Li2ZnSiS2Se2 in C2 by PBEsol+U => V/N 20 Å³/atom
La2SnS5 in Pbam, orthorhombic by r2SCAN => conduction-band effective mass 0.21 m0